| formula | symmetry | theory | remark | E_form [eV per atom] |
|---|---|---|---|---|
| Hf₅Ru₃ | P4/mmm | TPSS | doubtful: it includes the strain energy of another functional's geometry | -0.58 |